First-principles data

r²SCAN with HSE06 band edges run on Al6Ge5 (R-3c), Sb on Ge's site, site 12c at 0 0 0.14, in the growth that favours it most finished: formation energy for EF in the middle of the band gap = 0.52 eV
r²SCAN with HSE06 band edges run on cubic BaZrO3 (Pm-3m), interstitial O, in the growth that favours it most (remark: further charges may be stable) finished: formation energy for EF in the middle of the band gap = 2.08 eV
r²SCAN with HSE06 band edges run on Ca1 O21 P6 Ta2 (C2/m), O vacancy, 4i site at (0.28, 0, 0.46), under the growth conditions most favorable for the defect (remark: further charges may be stable) finished: formation energy for EF in the middle of the band gap = 0.08 eV
r²SCAN+rVV10 with HSE06 band edges run on wurtzite GaSb, Sn-for-Sb substitution, Δμ at the growth limit of lowest defect ΔHf finished: formation energy for EF in the middle of the band gap = 0.01 eV
r²SCAN with HSE06 band edges run on Ga1 N1, Ni-for-Ga substitution, Δμ at the growth limit of lowest defect ΔHf (remark: further charges may be stable) finished: formation energy for EF in the middle of the band gap = 3.26 eV
r²SCAN with HSE06 band edges run on Al1 P1 Se1 Zn1 (R3m), F-for-Se substitution, Δμ at the growth limit of lowest defect ΔHf finished: formation energy for EF in the middle of the band gap = 1.66 eV
r²SCAN with HSE06 band edges run on ordered Hf0.5Zr0.5O2 (P21), O vacancy, Wyckoff 2a (0.43, 0.14, 0.37), at the chemical potential limit that most favors the defect (remark: further charges may be stable) finished: formation energy for EF in the middle of the band gap = -0.65 eV
r²SCAN with HSE06 band edges run on F2 O3 Sr2 Ti1 (P4/nmm), La-for-Sr substitution, 2c site (0.25, 0.25, 0.4), most favorable growth conditions for this defect (remark: further charges may be stable) finished: formation energy for EF in the middle of the band gap = -0.63 eV